According to r2SCAN, C15 ZrCo2 [Fd-3m] has a magnetic moment of 2.02 μB per formula unit.
At the PBEsol level, MoReO6 [P4mm] shows a magnetic moment of 0.00 μB per formula unit.
At the PBEsol level, Rh₃Co₇ intermetallic [Amm2, #38] (remark: another spin order may be lower) shows a magnetic moment of 13.22 μB per formula unit.
At the PBE level, Mg2Zr5O12 [P-1] shows a magnetic moment of 0.00 μB per formula unit.
According to r2SCAN, hafnium nitride (Hf₄N) [Pm3̄m, #221] has a magnetic moment of 0.00 μB per formula unit.
According to r2SCAN, Cs₅KCd₂O₄(NO₃)₂ [P1̄, #2] has a magnetic moment of 0.00 μB per formula unit.
At the r2SCAN level, RhZnPb intermetallic [Pnma, #62] shows a magnetic moment of 0.00 μB per formula unit.
According to v2-sregTM, chromium titanium hafnium nitride (Cr₂TiHf₂N₅) [Imm2, #44] (remark: another spin order may be lower) has a magnetic moment of 4.53 μB per formula unit.
According to WC, Fe₇CoPtNi₅ intermetallic [P4mm, #99] (remark: another spin order may be lower) has a magnetic moment of 23.08 μB per formula unit.
According to r2SCAN, NpAuGa [P63/mmc] has a magnetic moment of 0.00 μB per formula unit.
At the r2SCAN+rVV10 level, Cd2MnTe3 [I-4m2] shows a magnetic moment of 0.00 μB per formula unit.
According to revPBE, Mg₃PdCo₈ intermetallic [P4̄m2, #115] (remark: another spin order may be lower) has a magnetic moment of 12.30 μB per formula unit.
At the HISS level, D019 Mn₃Ge shows a magnetic moment of 13.15 μB per formula unit.
At the r2SCAN level, FeB (iron monoboride) [Cmcm, #63] shows a magnetic moment of 1.9 μB per formula unit.
At the AM05 level, lanthanum germanide (La₅Ge₃) [P6₃/mcm, #193] shows a magnetic moment of 0.00 μB per formula unit.
At the LDA level, manganese tin tantalum sulfide (MnSnTaS₆) [P3m1, #156] (remark: another spin order may be lower) shows a magnetic moment of 2.90 μB per formula unit.
According to r2SCAN+rVV10, ternary skutterudite Ge3Ir2Se3 [R-3] has a magnetic moment of 0.00 μB per formula unit.
According to r2SCAN, calcium silver tin selenide (CaAg₂SnSe₄) [I4̄, #82] has a magnetic moment of 0.00 μB per formula unit.
At the r2SCAN+U level, Bi₂FeCrO₆ (bismuth iron chromium oxide) [C2/m, #12] shows a magnetic moment of 0.00 μB per formula unit.
According to r2SCAN, SmPO₄ (samarium(III) phosphate) [P6₂22, #180] (remark: 4f moments left out) has a magnetic moment of 0.00 μB per formula unit.
According to r2SCAN+U, tungsten rhenium fluoride (WReF₈) [Cmmm, #65] has a magnetic moment of 0.00 μB per formula unit.
At the PBE+U level, NaCrS₂ (sodium thiochromite) [P3̄m1, #164] (remark: other calculations of this phase find no net moment) shows a magnetic moment of 3.0 μB per formula unit.
According to WC, Y₂RuCo₃ intermetallic [R3̄m, #166] has a magnetic moment of 2.79 μB per formula unit.
At the r2SCAN+rVV10 level, colquiriite-type LiSrGaF₆ shows a magnetic moment of 0.00 μB per formula unit.